RuRh4Pd (P4/mmm) by DFT-r2SCAN -> net magnetic moment μ 0.13 Bohr magnetons per atom
CsRb2MnO4 (I-42m), under 0.5 GPa by DFT-r2SCAN -> net magnetic moment μ 0.25 Bohr magnetons per atom
Ta2WRu2 (I4mm) by PET-OMat-S (machine-learned potential) -> atomic volume 16.1 A^3/atom
Mg2Ti4CN (P-3m1) by DFT-r2SCAN -> room-temperature resistivity 26.4 uOhm cm
YCu3Pt4O12 (Im-3) by DFT-r2SCAN -> net magnetic moment μ 0.11 Bohr magnetons per atom
P42/nmc ZrO2(101) with a 6H SiC(0001)B overlayer by r2SCAN+rVV10 -> work of interfacial separation 2.62 J m-2, minimum atom–atom distance between film and substrate 1.74 Å, interface dipole 1.73 eV
lithium tetrahydroberyllate (I-42m) by r2SCAN shifted to the HSE06 gap -> refractive index perpendicular to the c axis at 589 nm 1.67, refractive index along the c axis at 589 nm 1.70
Ag3AsSe4 (P-43m) by DFT-HSE06 -> theoretical band gap E_g 0.00 eV